With HSE06 hybrid DFT, we obtain for trigonal Ni<sub>2</sub>ZrLaGe<sub>2</sub> (P-3m1, #164) a theoretical band gap E<sub>g</sub> of 0.00 eV. Calculations on Al2S3 (Cc) with HSE06 hybrid DFT yield a theoretical band gap E<sub>g</sub> of 3.62 eV. As measured, Al2S3 (wurtzite) has a band gap of 4.1 eV (298 K).